We ran r2SCAN on Mn3Ni4Sb3 (I-4m2) and found that its conventional cell volume is 315.2 Å³ and its number of atoms in the cell is 20. When orthorhombic beta-LiAlO2 is calculated with r2SCAN, the volume of the unit cell is 160.8 Å³ and the number of atoms in the cell is 16. When C13H10BrClN2PdS (P-1) is calculated with r²SCAN+rVV10, the conventional cell volume (Z = 2) is 672.2 Å³. We ran PET-MAD-S 1.6 (machine-learned potential) on tetragonal HfH2 (remark: doubtful: it relaxed to a cell whose proportions differ from the given one's by over 8%) and found that its volume of the unit cell (6 atoms) is 52.01 Å³. We ran PBEsol on monoclinic B8N2AsP3Sb2 (#5) and found that its cell volume V is 360.9 Å³ and its number of atoms in the cell is 32. When trigonal CaSnP2 (#156) is calculated with r2SCAN, the volume of the unit cell (4 atoms) is 104.3 Å³ and the volume per atom is 26.08 Å³. We ran r2SCAN on tetragonal Cu3Si (#139) and found that its conventional cell volume is 92.77 Å³, its number of formula units Z is 2 and its volume per atom is 11.60 Å³. When hexagonal AuIn (#194) is calculated with HSEsol, the volume of the conventional unit cell is 86.69 Å³, the number of formula units Z is 2 and the volume per atom is 21.67 Å³. When cubic K2TiTeO6 (#225) is calculated with SevenNet-0 (machine-learned potential), the volume of the conventional unit cell is 497.2 Å³ and the number of formula units Z is 4. We ran PBE+D3(BJ) on cubic NaH (#225) and found that its cell volume V (Z = 4) is 106.2 Å³. We ran PBEsol on orthorhombic Sn2WCrS8 (#25) (remark: doubtful: the cells may differ in a second way, such as a distortion that only some of them made, so their differences needn't come from the stated change) and found that its cell volume V is 233.4 Å³, its number of formula units Z is 1 and its volume per atom is 19.45 Å³. We ran r2SCAN on monoclinic LaCrO4Cl (#12) and found that its unit cell volume is 508.5 Å³ and its number of formula units Z is 4. When trigonal Ga2Al4Sb3As3 (#156) is calculated with LDA, the cell volume V (Z = 1) is 301.3 Å³. When hexagonal RbVCl3 (#194) is calculated with r²SCAN+U+rVV10, the unit cell volume (Z = 2) is 251.7 Å³. When tetragonal ordered Sc0.5Al0.5N (#123) is calculated with SevenNet-l3i5 (machine-learned potential), the cell volume (4 atoms) is 40.80 Å³. When cubic KOs2S6 (#227) is calculated with r²SCAN+rVV10, the cell volume V is 1681 Å³ and the number of atoms in the cell is 72. When tetragonal GeSe2 (#88) is calculated with r²SCAN+rVV10, the cell volume (Z = 16) is 1381 Å³. We ran r2SCAN on La3Ru2Sn3 (Cmcm) and found that its unit cell volume is 844.2 Å³, its number of formula units Z is 4 and its volume per atom is 26.38 Å³. We ran HSE06 on orthorhombic HfNi2Ga (#71) and found that its unit cell volume is 110.2 Å³ and its number of atoms in the cell is 8. We ran r2SCAN on monoclinic BeGa2Al2O7 (#4) and found that its unit cell volume (24 atoms) is 212.6 Å³. When CoNiGe2 (Pmn21) is calculated with PET-OMat-S (machine-learned potential), the unit cell volume (8 atoms) is 107.6 Å³. When trigonal Rb2NiF6 (#164) is calculated with r2SCAN, the conventional cell volume is 137.3 Å³ and the number of formula units Z is 1. We ran r²SCAN+rVV10 on rhombohedral MgSiN2 (#160) and found that its volume of the unit cell (hexagonal axes, Z = 3) is 128.9 Å³. When monoclinic AgMo3O6(PO4)2 (#11) is calculated with r²SCAN+U, the volume of the conventional unit cell is 513.6 Å³ and the number of formula units Z is 2. When La3ZrN4 (P2/c) is calculated with r2SCAN, the cell volume V is 264.8 Å³ and the number of atoms in the cell is 16. When RbTaMoO6 (C2) is calculated with r2SCAN, the conventional cell volume is 1122 Å³ and the number of formula units Z is 8. We ran PBEsol on tetragonal Ca2HfO4 (#139) and found that its conventional cell volume (14 atoms) is 196.1 Å³. When Ti2Cu3 (P4/nmm) is calculated with r2SCAN, the cell volume (Z = 2) is 135.4 Å³. When gallite (CuGaS2) is calculated with PBE, the conventional cell volume (Z = 4) is 311.2 Å³. We ran r2SCAN on orthorhombic Ba2OBr2 (#72) and found that its unit cell volume (Z = 4) is 636.0 Å³. When hexagonal MgZr3C2 (#194) is calculated with SOGGA, the volume of the unit cell is 200.0 Å³ and the number of atoms in the cell is 12. We ran HSE06 on monoclinic SrCaO4 (#5) and found that its conventional cell volume is 168.3 Å³, its number of formula units Z is 2 and its volume per atom is 14.02 Å³.